DFT results

Task: estimate the r²SCAN+rVV10 and r²SCAN result for Ba$_4$Bi$_2$O in I4mm, #107.
Answer: position of the strongest Raman peak 74 cm^-1, percentage of the total Raman spectral area in the strongest line 24, Raman scattering efficiency of the most intense mode 1100 ×10⁻⁹ per cm per sr, total Raman scattering efficiency S 4600 ×10⁻⁹ per cm per sr and Tr(ε$_∞$)/3 8.84

Task: estimate the r²SCAN result for Ca4MgSi2N6 in Fddd.
Answer: position of the strongest Raman peak 725 cm^-1, percentage of the total Raman spectral area in the strongest line 19, Raman scattering efficiency of the most intense mode 75 ×10⁻⁹ per cm per sr, total Raman scattering efficiency S 390 ×10⁻⁹ per cm per sr and Tr(ε$_∞$)/3 4.69

Task: estimate the r²SCAN result for hexagonal YGaO$_3$ in P6$_3$cm, #185.
Answer: position of the strongest Raman peak 663 cm^-1, percentage of the total Raman spectral area in the strongest line 22, Raman scattering efficiency of the most intense mode 36 ×10⁻⁹ per cm per sr, total Raman scattering efficiency S 160 ×10⁻⁹ per cm per sr and Tr(ε$_∞$)/3 3.90

Task: estimate the r²SCAN result for Ba3MgPtO6 in R-3c.
Answer: position of the strongest Raman peak 557 cm^-1, percentage of the total Raman spectral area in the strongest line 37, Raman scattering efficiency of the most intense mode 390 ×10⁻⁹ per cm per sr, total Raman scattering efficiency S 1000 ×10⁻⁹ per cm per sr and Tr(ε$_∞$)/3 4.50